Within GGA-PBE, Fe2YB2 (I4/mmm, no. 139) is found to have a shear elastic modulus of 84.7 GPa and a Young's modulus E of 207 GPa.
Within r²SCAN, LaTa8N (I4mm) is found to have a shear elastic modulus of 38 GPa and a Young's modulus E of 104 GPa.
scheelite-type lanthanum arsenate was studied in r²SCAN, where its shear elastic modulus equals 52 GPa and its Young's modulus E equals 138 GPa.
Na5RbO3 (P3m1, no. 156) was studied in GGA-PBE, where its shear elastic modulus equals 12.6 GPa and its Young's modulus E equals 31 GPa.
Within r2SCAN+rVV10, CdSi4P4Cl2 (P-3m1) is found to have a shear elastic modulus of 24 GPa and a Young's modulus E of 58 GPa.
Mo2VC2 (Cmc21, no. 36) was studied in r²SCAN, where its shear elastic modulus equals 160 GPa and its Young's modulus E equals 403 GPa.
Within r²SCAN, CaAl2O4 (P2/c) is found to have a shear elastic modulus of 58 GPa and a Young's modulus E of 155 GPa.
Tl2C15F2 (P321, no. 150) was studied in r2SCAN+rVV10, where its shear elastic modulus equals 68 GPa and its Young's modulus E equals 166 GPa.